{"compound": "Ra₂P₂S₆", "space_group": "No. 2", "method": "r2SCAN+rVV10", "change of the mean refractive index with pressure [10⁻³ per GPa]": 41.16, "largest acousto-optic figure of merit for longitudinal sound [10⁻¹⁵ s³/kg]": 114.5, "largest Brillouin figure n⁷p²/ρv [10⁻⁹ m² s/kg]": 1428}
{"compound": "Ag₂ZnI₄ (silver zinc iodide)", "space_group": "No. 82", "method": "r2SCAN+rVV10", "change of the mean refractive index with pressure [10⁻³ per GPa]": 44.65, "largest stress-optic coefficient [per TPa]": 74.37, "largest acousto-optic figure of merit for longitudinal sound [10⁻¹⁵ s³/kg]": 100.6, "largest Brillouin figure n⁷p²/ρv [10⁻⁹ m² s/kg]": 957.3}
{"compound": "SrGeSe₂", "space_group": "No. 9", "method": "r2SCAN+rVV10", "change of the mean refractive index with pressure [10⁻³ per GPa]": 97.04, "largest acousto-optic figure of merit for longitudinal sound [10⁻¹⁵ s³/kg]": 329.33, "largest Brillouin figure n⁷p²/ρv [10⁻⁹ m² s/kg]": 6194}
{"compound": "MgIn₂Te₄ (magnesium indium telluride)", "space_group": "No. 82", "method": "r2SCAN+rVV10", "change of the mean refractive index with pressure [10⁻³ per GPa]": 45.47, "largest stress-optic coefficient [per TPa]": 25.7, "largest acousto-optic figure of merit for longitudinal sound [10⁻¹⁵ s³/kg]": 123.48, "largest Brillouin figure n⁷p²/ρv [10⁻⁹ m² s/kg]": 2328.8}
{"compound": "ordered PbBr₀.₅Cl₁.₅", "space_group": "No. 26", "method": "r2SCAN+rVV10", "change of the mean refractive index with pressure [10⁻³ per GPa]": 33.10, "largest stress-optic coefficient [per TPa]": 24.44, "largest acousto-optic figure of merit for longitudinal sound [10⁻¹⁵ s³/kg]": 78.76, "largest Brillouin figure n⁷p²/ρv [10⁻⁹ m² s/kg]": 1104}
{"compound": "AgRbO", "space_group": "No. 139", "method": "r2SCAN+rVV10", "change of the mean refractive index with pressure [10⁻³ per GPa]": 20.38, "largest stress-optic coefficient [per TPa]": 19.1, "largest acousto-optic figure of merit for longitudinal sound [10⁻¹⁵ s³/kg]": 24.12, "largest Brillouin figure n⁷p²/ρv [10⁻⁹ m² s/kg]": 259.4}
{"compound": "AlInK₂Te₄", "space_group": "No. 121", "method": "r2SCAN+rVV10", "change of the mean refractive index with pressure [10⁻³ per GPa]": 54.19, "largest stress-optic coefficient [per TPa]": 39.75, "largest acousto-optic figure of merit for longitudinal sound [10⁻¹⁵ s³/kg]": 92.09, "largest Brillouin figure n⁷p²/ρv [10⁻⁹ m² s/kg]": 1735}
{"compound": "CsGaSe2-mC16", "space_group": "C2/c", "method": "r2SCAN+rVV10", "change of the mean refractive index with pressure [10⁻³ per GPa]": 59.33, "largest acousto-optic figure of merit for longitudinal sound [10⁻¹⁵ s³/kg]": 130.3, "largest Brillouin figure n⁷p²/ρv [10⁻⁹ m² s/kg]": 930}
{"compound": "Cs₂GeCl₄", "space_group": "No. 62", "method": "r2SCAN+rVV10", "change of the mean refractive index with pressure [10⁻³ per GPa]": 44.56, "largest stress-optic coefficient [per TPa]": 49.15, "largest acousto-optic figure of merit for longitudinal sound [10⁻¹⁵ s³/kg]": 43.1, "largest Brillouin figure n⁷p²/ρv [10⁻⁹ m² s/kg]": 603}